r²SCAN+D3(BJ) run on MgAs2O6 (No. 12) (remark: without LO-TO splitting) finished: ω_max(Γ) = 969 cm-1
r²SCAN run on SrUO2(SeO3)2 (No. 2) finished: elastic tensor component C11 = 41.2 GPa, elastic tensor component C12 = 19.2 GPa, elastic tensor component C13 = 32.2 GPa, elastic tensor component C22 = 98.3 GPa, elastic tensor component C23 = 19.5 GPa, elastic tensor component C33 = 62.8 GPa
r²SCAN+rVV10 with HSE06 band edges run on B1 BaS, europium on the barium site, in the growth that favours it most (remark: further charges may be stable) finished: defect formation energy at the valence band maximum (q = +3) = -0.14 eV, defect formation energy at the valence band maximum (q = +1) = -1.11 eV, defect formation energy at the valence band maximum (q = 0) = 0.15 eV
r²SCAN run on WMn2B4 (Immm) finished: ρ_calc = 9.37 g cm⁻³, E_hull (compound itself excluded from the hull) = 37 meV per atom, cohesive energy Ec = 5.99 eV/atom, electronic DOS g(EF) = 0.30 per eV per atom
r²SCAN run on Ba2AgScO4 (barium silver scandium oxide) (No. 123) finished: bulk modulus K = 91 GPa
r²SCAN run on Rb2NaZn2F7 (rubidium sodium zinc fluoride) (No. 139) finished: r2SCAN band gap without spin-orbit coupling = 4.70 eV
rev-vdW-DF2 run on BClBrI (No. 11), +1% biaxial strain in the (010) plane finished: calculated band gap = 3.16 eV
r²SCAN run on MoNiAs (P-62m), (10-10) surface, 10.3 Å film finished: ⟨dNN⟩ = 2.348 Å, slab thickness between the outermost nuclei = 9.327 Å, shortest interatomic distance = 2.249 Å